DFT results

Task: estimate the DFT (r2SCAN) result for Pb2SrB3P3O15 (C2).
Answer: unit cell volume 566.3 Å³ and number of atoms in the cell 48